First-principles data

crystal; space group; method; result
beta-K2SO4-type Cs2SeO4; -; r2SCAN meta-GGA; "field gradient Vzz (Se) -0.74 ×10²¹ V/m²; field gradient's asymmetry (Se) 0.66"
KCu2InCl6; R-3; r²SCAN+rVV10; "field gradient Vzz (Cl) 11.3 ×10²¹ V/m²; field gradient's asymmetry (Cl) 0.81; quadrupole coupling size (Cl) 22.3 MHz; highest NQR line (Cl) 12.3 MHz"
rhombohedral La6RuRhPt2; R3; r2SCAN meta-GGA; "field gradient Vzz (Ru) -2.67 ×10²¹ V/m²; field gradient's asymmetry (Ru) 0.00; quadrupole coupling size (Ru) 29.7 MHz; highest NQR line (Ru) 8.92 MHz; field gradient Vzz (Rh) -3.46 ×10²¹ V/m²; field gradient's asymmetry (Rh) 0.00"
tetragonal HfNi9Ga2; P4/mmm; r2SCAN meta-GGA; "field gradient Vzz (Hf) 2.31 ×10²¹ V/m²; field gradient's asymmetry (Hf) 0.00; quadrupole coupling size (Hf) 188 MHz; highest NQR line (Hf) 40.3 MHz; field gradient Vzz (Ga) 0.03 ×10²¹ V/m²"
orthorhombic La5AgTi2O7S5; Pnma; r2SCAN meta-GGA; "field gradient Vzz (Ag) -4.33 ×10²¹ V/m²; field gradient's asymmetry (Ag) 0.89"
monoclinic Rb2Cu2PdBr6; C2/m; r²SCAN+rVV10; "field gradient Vzz (Rb) 2.11 ×10²¹ V/m²; field gradient's asymmetry (Rb) 0.84; quadrupole coupling size (Rb) 6.81 MHz; highest NQR line (Rb) 3.79 MHz; field gradient Vzz (Cu) 9.10 ×10²¹ V/m²; field gradient's asymmetry (Cu) 0.20"
monoclinic Tl2CaCeS4; P2/m; r²SCAN+rVV10; "field gradient Vzz (Ca) 1.05 ×10²¹ V/m²; field gradient's asymmetry (Ca) 0.15; quadrupole coupling size (Ca) 1.04 MHz; highest NQR line (Ca) 0.222 MHz"
orthorhombic Fe2RuSi; Pmmm; r2SCAN meta-GGA; "field gradient Vzz (Ru) -3.19 ×10²¹ V/m²; field gradient's asymmetry (Ru) 0.04; quadrupole coupling size (Ru) 35.4 MHz; highest NQR line (Ru) 10.6 MHz; field gradient Vzz (Si) -2.69 ×10²¹ V/m²; field gradient's asymmetry (Si) 0.31"